Simulation summary

- Sc2SnTe4 [Cmmm, No. 65]: r2SCAN+SOC conventional cell volume (Z = 2) 420.0 Å³
- MnFeGe2 [P4/mmm]: MACE-MPA-0 (machine-learned potential) conventional cell volume (4 atoms) 48.58 Å³
- Ra3Sr2CaSe3Te3 [Cm, No. 8]: PET-MAD-S 1.6 (machine-learned potential) conventional cell volume (24 atoms) 907.8 Å³, volume per atom 37.83 Å³
- InGaBi2 [I-42d, No. 122]: DFT-r2SCAN conventional cell volume 563.2 Å³, number of formula units Z 4
- TmVO4 [I41/amd]: PET-OMat-S (machine-learned potential) conventional cell volume 319.6 Å³, number of atoms in the cell 24
- K2Mg3F8 [C2/m, No. 12]: DFT-r2SCAN conventional cell volume (Z = 2) 380.9 Å³, volume per atom 14.65 Å³
- Ba2PH [P4/nmm, No. 129]: DFT-HSE06 conventional cell volume 219.2 Å³, number of atoms in the cell 8
- Cu2Au2Bi [P4/mbm, No. 127]: DFT-r2SCAN conventional cell volume 174.2 Å³, number of atoms in the cell 10
- NaFe3O5 [C2/m, No. 12]: DFT-r2SCAN conventional cell volume 390.2 Å³, number of atoms in the cell 36
- GeO2 [I41/amd]: DFT (LDA) conventional cell volume 122.9 Å³, number of atoms in the cell 12, volume per atom 10.24 Å³
- TiNb5Ni2Si6 [Imm2]: DFT-r2SCAN conventional cell volume 416.6 Å³, number of formula units Z 2
- Ge2As2STe4 [R3m, No. 160]: vdW-DF-C09 conventional cell volume (hexagonal axes, Z = 3) 724.1 Å³
- SrInBi2 [P4/mmm]: DFT-PBEsol conventional cell volume 119.9 Å³, number of atoms in the cell 4, volume per atom 29.97 Å³
- Pb4Ge3Sn [Cmm2, No. 35]: PET-OMat-S (machine-learned potential) (remark: doubtful: it relaxed to a cell whose proportions differ from the given one's by over 8%) conventional cell volume 553.2 Å³, number of formula units Z 2
- CaSn2S3 [I4/mmm, No. 139]: vdW-DF3-opt2 conventional cell volume (12 atoms) 287.2 Å³
- TiPt [Cmcm, No. 63]: DFT-r2SCAN (remark: doubtful: it relaxed to a cell whose proportions differ from the given one's by over 8%) conventional cell volume 128.5 Å³, number of formula units Z 4
- TiPd [P21/m]: DFT-PBEsol conventional cell volume (Z = 2) 60.39 Å³
- Cu6Al19Se32 [P-4, No. 81]: DFT-r2SCAN conventional cell volume (Z = 1) 1341 Å³
- PdNi2 [Immm, No. 71]: DFT-PBE conventional cell volume (Z = 2) 75.08 Å³
- dichromium carbide [Fddd, No. 70]: MACE-MPA-0 (machine-learned potential) conventional cell volume 414.3 Å³, number of formula units Z 16, volume per atom 8.630 Å³
- CuGa2AsS2 [I-4m2]: DFT-PBEsol conventional cell volume (12 atoms) 236.6 Å³
- SrSc2TiO6 [R32]: SevenNet-l3i5 (machine-learned potential) conventional cell volume (hexagonal axes) 387.6 Å³, number of formula units Z 3
- Heusler Co2MnSi [Fm-3m]: DFT-r2SCAN conventional cell volume (16 atoms) 174.1 Å³
- NbPdS3 [C2/m, No. 12]: r2SCAN+rVV10 conventional cell volume (20 atoms) 385.0 Å³
- ordered Na0.5Li0.5Ta0.5Nb0.5S3 [R3, No. 146]: DFT-PBE conventional cell volume (hexagonal axes, 30 atoms) 623.7 Å³
- TiTaPdCu [P4mm, No. 99]: DFT-r2SCAN conventional cell volume 60.68 Å³, number of formula units Z 1
- NbSnS4 [C2/m, No. 12]: HSE06+D3(BJ) conventional cell volume 244.9 Å³, number of formula units Z 2
- CaAu4Al4 [P42/nmc, No. 137]: DFT-r2SCAN conventional cell volume 346.1 Å³, number of formula units Z 2
- CaCrF6 [R-3, No. 148]: r2SCAN+U conventional cell volume (hexagonal axes) 342.7 Å³, number of atoms in the cell 24, volume per atom 14.28 Å³
- Ga2TeSe [Ima2, No. 46]: DFT-PBEsol conventional cell volume 389.2 Å³, number of formula units Z 4
- Ba3Ga4O9 [P-1, No. 2]: DFT-HSE06 conventional cell volume 537.9 Å³, number of atoms in the cell 32, volume per atom 16.81 Å³
- La4PdPt3Si4 [C2, No. 5]: DFT-PBEsol conventional cell volume 518.6 Å³, number of formula units Z 2, volume per atom 21.61 Å³